Simulation summary

- rhombohedral Mg2Ni3P (R-3m, #166): PBE cell volume V (hexagonal axes) 233.9 Å³, number of atoms in the cell 18
- rhombohedral ordered Sn0.5Ge0.25Si0.25 (R3m, #160): PBEsol unit cell volume (hexagonal axes, 12 atoms) 332.9 Å³
- monoclinic Y2Co15Ni2 (C2/m, #12): r2SCAN conventional cell volume 476.9 Å³, number of atoms in the cell 38
- monoclinic Sr2SnGe (P2_1/m, #11): r2SCAN unit cell volume 254.8 Å³, number of formula units Z 2
- orthorhombic WAl (Cmcm, #63): PBEsol volume of the conventional unit cell (Z = 4) 120.4 Å³, volume per atom 15.05 Å³
- orthorhombic nickel monosilicide (Pnma, #62): PW91 volume of the unit cell (Z = 4) 98.21 Å³, volume per atom 12.28 Å³
- tetragonal Sr3TiVO7 (I4mm, #107): r2SCAN+U unit cell volume 306.5 Å³, number of formula units Z 2
- tetragonal La2Rh4CoAs3 (P-4m2, #115): r2SCAN volume of the unit cell (Z = 1) 182.0 Å³, volume per atom 18.20 Å³
- tetragonal ZrSi4GeN8 (I-4, #82): PET-MAD-S 1.6 (machine-learned potential) volume of the unit cell 300.4 Å³, number of atoms in the cell 28
- orthorhombic Ti3GaC (Cmcm, #63): HSE06 unit cell volume 278.1 Å³, number of formula units Z 4, volume per atom 13.90 Å³
- monoclinic aluminum trichloride (AlCl3) (C2/m, #12): MACE-MPA-0+D3(BJ) (machine-learned potential) unit cell volume 366.7 Å³, number of atoms in the cell 16, volume per atom 22.92 Å³
- tetragonal LaNiIrGe2 (I-4m2, #119): r2SCAN unit cell volume 182.0 Å³, number of formula units Z 2
- NiCo(TeO3)2 (C2): r2SCAN+U cell volume 286.2 Å³, number of formula units Z 2, volume per atom 14.31 Å³
- tetragonal KFeVO4 (I-4, #82): PBE cell volume 258.3 Å³, number of atoms in the cell 14, volume per atom 18.45 Å³
- Hf3RuOs2 (P-3m1): r2SCAN unit cell volume 101.7 Å³, number of formula units Z 1
- tetragonal NiPdAl2Pb2 (P-4m2, #115): EAM (force field) volume of the unit cell 136.2 Å³, number of atoms in the cell 6